Computed values

Calculations on a nitrogen dopant on an oxygen site in Li$_2$PtI$_6$O$_{18}$ in P3 (crystallographic site 3d, (x, y, z) = (0.53, 0.39, 0.32)) with r2SCAN with HSE06 band edges yield a transition level above valence band (0/-1) of 2.23 eV and a transition level below conduction band (0/-1) of 1.31 eV.
Calculations on a zinc dopant on a magnesium site in periclase (MgO) with r2SCAN with HSE06 band edges yield a transition level above valence band (+1/0) of 0.94 eV and a transition level below conduction band (+1/0) of 5.61 eV.
Calculations on Ge vacancy in gamma-Ge3N4 in Fd-3m (site 16d at 0.5 0.5 0.5) with r2SCAN with HSE06 band edges yield a transition level above valence band (-3/-4) of 2.29 eV and a transition level below conduction band (-3/-4) of 1.15 eV.
With DD-RSH-CAM, we obtain for Y on Al's site in alpha-Al2O3 in R-3c a transition level above valence band (+1/0) of 1.80 eV, a transition level below conduction band (+1/0) of 8.26 eV, a transition level above valence band (0/-2) of 9.62 eV and a transition level below conduction band (0/-2) of 0.43 eV.
Calculations on interstitial H in orthorhombic Ba2SiO4 in Pnma with r2SCAN with HSE06 band edges yield a transition level above valence band (+1/-1) of 4.24 eV and a transition level below conduction band (+1/-1) of 2.18 eV.
Calculations on a thallium dopant on a lanthanum site in amorphous La$_{40}$O$_{60}$ (at.%) (mean across sites) with r2SCAN (remark: the same calculation in HSE06 failed its lab check; a learned potential made the glass) yield a transition level above valence band (+1/0) of 0.08 eV, a transition level above valence band (0/-1) of 1.79 eV, a transition level above valence band (-1/-2) of 0.94 eV and a transition level above valence band (0/-2) of 1.37 eV.
With r2SCAN with HSE06 band edges, we obtain for a chlorine dopant on an oxygen site in α-AgI$_3$O$_8$ (on the 4c site with fractional coordinates (0.08, 0.25, 0.41)) a transition level above valence band (+1/-1) of 1.94 eV and a transition level below conduction band (+1/-1) of 1.79 eV.
Calculations on a magnesium–fluorine defect pair (Mg$_{Si}$–F$_{i}$) in alpha-quartz SiO$_2$ with HSE06 (remark: Mg_Si–F_i(0) can rearrange into a lower defect; Mg_Si–F_i(-1) can rearrange into a lower defect; Mg_Si–F_i can rearrange into a lower defect) yield a transition level above valence band (0/-1) of 1.93 eV and a transition level below conduction band (0/-1) of 5.85 eV.
Calculations on K on Sn's site in rutile SnO2 in P42/mnm with DD-RSH-CAM yield a transition level above valence band (-1/-2) of 2.54 eV, a transition level below conduction band (-1/-2) of 1.61 eV, a transition level above valence band (-2/-3) of 2.98 eV and a transition level below conduction band (-2/-3) of 1.16 eV.
Calculations on an iodine vacancy in PbOHI in Pnma with r2SCAN with HSE06 band edges yield a transition level above valence band (+1/0) of 2.81 eV and a transition level below conduction band (+1/0) of 0.87 eV.
With r2SCAN with HSE06 band edges, we obtain for an oxygen vacancy in GeSi$_3$O$_8$ in P3$_2$21 (on the 6c site with fractional coordinates (0.21, 0.64, 0.8)) (remark: further charges may be stable) a transition level above valence band (+2/0) of 2.88 eV and a transition level below conduction band (+2/0) of 4.09 eV.
With DD-RSH-CAM, we obtain for a molybdenum dopant on a vanadium site in wakefieldite (VYO$_4$) (remark: further charges may be stable) a transition level above valence band (+1/0) of 4.64 eV and a transition level below conduction band (+1/0) of 1.67 eV.
Calculations on F on S's site in CuMg2InS4 in I-42m with HSE06 yield a transition level above valence band (+1/0) of 1.58 eV, a transition level below conduction band (+1/0) of 0.83 eV, a transition level above valence band (0/-1) of 1.82 eV and a transition level below conduction band (0/-1) of 0.58 eV.
With r2SCAN with HSE06 band edges, we obtain for interstitial H in Sr2Bi2O2S3 in C2/m a transition level above valence band (+1/-1) of 1.69 eV and a transition level below conduction band (+1/-1) of 0.38 eV.
Calculations on an oxygen vacancy in Bi$_3$SbO$_7$ in P-1 (2i Wyckoff site with reduced coordinates (0.47, 0.38, 0.18)) with DD-RSH-CAM (remark: further charges may be stable) yield a transition level above valence band (+2/0) of 2.54 eV and a transition level below conduction band (+2/0) of 1.64 eV.
With HSE06, we obtain for a lanthanum–strontium defect pair (La$_{Hf}$–Sr$_{Hf}$) in ZrHfO$_4$ in Pc (compositionally ordered alloy) (remark: the host may rearrange around La_Hf–Sr_Hf(-1)) a transition level above valence band (0/-1) of 0.96 eV, a transition level below conduction band (0/-1) of 4.62 eV, a transition level above valence band (-1/-3) of 1.39 eV and a transition level below conduction band (-1/-3) of 4.19 eV.
Calculations on a lanthanum dopant on a strontium site in Sr$_2$TiO$_9$P$_2$ in Cc (at (0, 0.38, 0.5), Wyckoff 4a) with HSE06 (remark: further charges may be stable) yield a transition level above valence band (+1/0) of 3.64 eV and a transition level below conduction band (+1/0) of 0.89 eV.
With r2SCAN with HSE06 band edges, we obtain for a platinum vacancy in CaCl2-type PtO$_2$ (remark: further charges may be stable) a transition level above valence band (-1/-2) of 1.49 eV, a transition level below conduction band (-1/-2) of 0.55 eV, a transition level above valence band (-2/-3) of 1.73 eV and a transition level below conduction band (-2/-3) of 0.31 eV.
Calculations on a zinc vacancy in ZnCdMg$_2$Se$_4$ in I-42m with HSE06 (remark: further charges may be stable) yield a transition level above valence band (+2/0) of 0.65 eV, a transition level below conduction band (+2/0) of 2.06 eV, a transition level above valence band (0/-1) of 1.17 eV, a transition level below conduction band (0/-1) of 1.55 eV, a transition level above valence band (-1/-2) of 1.21 eV and a transition level below conduction band (-1/-2) of 1.50 eV.
Calculations on an arsenic dopant on a hafnium site in amorphous Al$_{25}$Hf$_{12.5}$O$_{62.5}$ (at.%) (mean across sites) with r2SCAN (remark: the same calculation in HSE06 failed its lab check; a learned potential made the glass) yield a transition level above valence band (+1/0) of 2.05 eV, a transition level above valence band (0/-1) of 1.37 eV and a transition level above valence band (+1/-1) of 1.71 eV.
With HSE06, we obtain for Si on Ga's site in zinc-blende GaN in F-43m (remark: further charges may be stable) a transition level above valence band (+1/0) of 2.98 eV and a transition level below conduction band (+1/0) of 0.03 eV. In experiments on GaN (wurtzite, P63mc), the defect level below the conduction band is 0.02 eV (for Si, donor, minimum ionisation energy) and the defect level below the conduction band is 29 meV (for Si, donor, infrared spectroscopy).
Calculations on a silicon–tantalum defect pair (Si$_{Zr}$–Ta$_{Zr}$) in monoclinic ZrO$_2$ with r2SCAN (remark: some electrons of Si_Zr–Ta_Zr(-2) may be the host's own) yield a transition level above valence band (-1/-2) of 4.25 eV.
With HSE06, we obtain for P on Si's site in La2SiO4Se in Pbcm a transition level above valence band (+1/-1) of 2.54 eV and a transition level below conduction band (+1/-1) of 1.21 eV.
Calculations on O on Sb's site in CsK2Sb in Fm-3m with HSE06 yield a transition level above valence band (+1/0) of 0.96 eV and a transition level below conduction band (+1/0) of 0.81 eV.